{"formula": "NbAuAl2", "sg": "P4/mmm", "case": "+1% biaxial strain in the (100) plane", "xc": "PBEsol+DMFT", "γ [mJ/(mol K²)]": 3.664}